* intermetallic AgCuAl2 (space group I-4m2): GGA-PBEsol wavenumber of the lowest-lying optical phonon at the Brillouin zone centre (negative if imaginary) 114.2 cm^-1, phonon-limited in-plane resistivity ρab at room temperature 8.165 μΩ-cm, c-axis resistivity due to electron-phonon scattering at room temperature 10.37 μΩ-cm, λep 0.444, electronic mean free path at room temperature 9.941 nm
* intermetallic Sc2LaCu (space group P4mm): PET-OMat-S (machine-learned potential) wavenumber of the lowest-lying optical phonon at the Brillouin zone centre (negative if imaginary) 78.40 cm^-1
* Sc2GeSb2Te7 (space group P-3m1), (0001) in-plane biaxial strain of -1%: r²SCAN+rVV10 wavenumber of the lowest-lying optical phonon at the Brillouin zone centre (negative if imaginary) 14.03 cm^-1
* lanthanum yttrium oxide LaYO3 (space group Imma): GGA-PBEsol wavenumber of the lowest-lying optical phonon at the Brillouin zone centre (negative if imaginary) -70.93 cm^-1, one-third of the trace of the high-frequency dielectric tensor 4.660, long-wavelength index of refraction (isotropic average) 2.159
* CdAl4N4Te (space group R3m): r²SCAN wavenumber of the lowest-lying optical phonon at the Brillouin zone centre (negative if imaginary) 31.59 cm^-1
* Sn3TeSe5 (space group R3), (0001) biaxial strain, ε∥ = +1.5%, ε⊥ = 0: rVV10 wavenumber of the lowest-lying optical phonon at the Brillouin zone centre (negative if imaginary) 48.83 cm^-1
* Ga4NP3 (space group Pmm2): HSE wavenumber of the lowest-lying optical phonon at the Brillouin zone centre (negative if imaginary) 96.13 cm^-1
* intermetallic YZrSn (space group P4/nmm), at the lattice parameters of YZrBi: GGA-PBEsol wavenumber of the lowest-lying optical phonon at the Brillouin zone centre (negative if imaginary) 77.47 cm^-1
* ordered Hg0.25Cd0.75S0.25Te0.75 (space group Amm2): GGA-PBEsol wavenumber of the lowest-lying optical phonon at the Brillouin zone centre (negative if imaginary) 21.55 cm^-1
* YLu2F3Br6 (space group C2/m), ε_[001] = +1%, uniaxial: HSE06+D3(BJ) wavenumber of the lowest-lying optical phonon at the Brillouin zone centre (negative if imaginary) 40.15 cm^-1
* tin zinc selenide SnZnSe2 (space group Cm): PET-OMAD-S (machine-learned potential) wavenumber of the lowest-lying optical phonon at the Brillouin zone centre (negative if imaginary) 42.52 cm^-1
* intermetallic Pd3Cu5 (space group Cmmm), uniaxially strained by +2.4% along [001], zero transverse strain: GGA-PBEsol wavenumber of the lowest-lying optical phonon at the Brillouin zone centre (negative if imaginary) 65.03 cm^-1
* Ga2BSb3 (space group Imm2): optB88-vdW wavenumber of the lowest-lying optical phonon at the Brillouin zone centre (negative if imaginary) 49.96 cm^-1
* intermetallic Zr2MoPd (space group P4/mmm): GGA-PBEsol wavenumber of the lowest-lying optical phonon at the Brillouin zone centre (negative if imaginary) 97.56 cm^-1
* nickel silver antimonide Ni2AgSb (space group Fm-3m): BEEF-vdW wavenumber of the lowest-lying optical phonon at the Brillouin zone centre (negative if imaginary) 123.8 cm^-1
* ZrSnSSe3 (space group P3m1), pressurized to 1.5 GPa: r²SCAN+D3(BJ) wavenumber of the lowest-lying optical phonon at the Brillouin zone centre (negative if imaginary) 29.08 cm^-1